{"formula": "triclinic Pb3P4O13", "sg": "No. 2", "xc": "r2SCAN", "electron effective mass [m_e]": 0.90}
{"formula": "hexagonal Rh6LaGeAs3", "sg": "No. 187", "xc": "r2SCAN", "magnitude of the Ge quadrupole coupling constant [MHz]": 2.76, "highest zero-field quadrupole resonance frequency of the Ge nuclei [MHz]": 0.461, "V_zz at the As nucleus [×10²¹ V/m²]": 4.91, "As-site field-gradient asymmetry parameter": 0.59, "magnitude of the As quadrupole coupling constant [MHz]": 36.9, "highest zero-field quadrupole resonance frequency of the As nuclei [MHz]": 19.5}
{"formula": "orthorhombic SrSi2O5", "sg": "No. 64", "xc": "HSE06", "electronic dielectric constant": 3.13, "RI": 1.77, "optical birefringence": 0.045, "reflectance in the transparent region below the gap": 0.077, "electronic part of the polarisability (α_el) [Å³ per formula unit]": 8.13}
{"formula": "cubic IrMoZr2", "sg": "No. 225", "xc": "r2SCAN", "stiffness coefficient c11 [GPa]": 337, "stiffness coefficient c12 [GPa]": 112, "stiffness coefficient c44 [GPa]": 64.0}
{"formula": "orthorhombic germanium disulphide", "sg": "No. 43", "case": "(010)-oriented surface, 15.0 Å slab", "xc": "HSE06", "surface EA [eV]": 4.26}
{"formula": "orthorhombic Mn2Ba2O5", "sg": "No. 74", "xc": "r²SCAN+U", "ρ_calc [g/cm^3]": 5.79}
{"formula": "orthorhombic Ir6MnTi5", "sg": "No. 71", "xc": "r2SCAN", "D(E_F) [per eV per atom]": 0.54}
{"formula": "monoclinic In8NiAs7S32", "sg": "No. 5", "xc": "r²SCAN+rVV10", "formation energy from the elements [eV/atom]": -0.27}
{"formula": "orthorhombic CdGeAsP", "sg": "No. 24", "case": "indium atom occupying a cadmium lattice site, growth conditions most conducive to defect formation", "xc": "r²SCAN with HSE06 band edges", "defect formation energy of the +1 charge state for E_F at the valence band edge [eV]": -0.32, "defect formation energy of the 0 charge state for E_F at the valence band edge [eV]": 0.72}
{"formula": "tetragonal CdIn2F4", "sg": "No. 139", "case": "+3.6% biaxial strain parallel to (001), zero out-of-plane strain", "xc": "LDA", "total energy per atom referenced to zero strain [meV per atom]": 16.54, "direction-averaged in-plane stress σ_ip (positive for tension) [GPa]": 4.320}
{"formula": "LaTiO", "sg": "P4/nmm", "xc": "MACE-MPA-0 (machine-learned potential)", "G_VRH [GPa]": 43.27, "Young's modulus E in the Hill approximation [GPa]": 114.0, "c11 [GPa]": 170.3, "c12 [GPa]": 96.69, "c13 [GPa]": 68.47, "c33 [GPa]": 141.8}
{"formula": "Cu(O2)F", "sg": "C2221", "xc": "r²SCAN+rVV10", "V_zz at the Cu nucleus [×10²¹ V/m²]": -9.02, "Cu-site field-gradient asymmetry parameter": 0.19, "magnitude of the Cu quadrupole coupling constant [MHz]": 48.0, "highest zero-field quadrupole resonance frequency of the Cu nuclei [MHz]": 24.1, "V_zz at the O nucleus [×10²¹ V/m²]": 20.6, "O-site field-gradient asymmetry parameter": 0.60}
{"formula": "tetragonal InPd2O4", "sg": "No. 88", "xc": "r2SCAN", "magnitude of the O quadrupole coupling constant [MHz]": 4.59, "highest zero-field quadrupole resonance frequency of the O nuclei [MHz]": 1.34}
{"formula": "Y5SiBi4", "sg": "I4/m", "xc": "r²SCAN+rVV10", "remark": "metallic, and in good metals electrons carry most of the heat", "B/G": 1.97, "longitudinal sound velocity [km/s]": 3.78, "transverse sound velocity [km/s]": 2.08, "Debye sound velocity v_D [km/s]": 2.32, "Debye temperature θ_D [K]": 223, "κ_min [W/mK]": 0.46}
{"formula": "Y4C7", "sg": "P21/c", "case": "at 600 K", "xc": "r2SCAN", "frequency ω at which the normalized cumulative κ_L reaches 50% [cm^-1]": 71, "frequency ω at which the normalized cumulative κ_L reaches 90% [cm^-1]": 183}
{"formula": "monoclinic AcKSiSe4", "sg": "No. 11", "xc": "r²SCAN+rVV10", "energy above the ground-state hull [meV per atom]": 0.0, "cohesive energy per atom [eV/atom]": 4.43, "ρ_calc [g/cm^3]": 4.89, "ΔH_f (incl. SOC) [eV/atom]": -1.512}